{"compound": "Ga2PtRuTi2", "space_group": "P-6m2", "method": "r²SCAN+SOC", "cell volume (6 atoms) [Å³]": 88.97}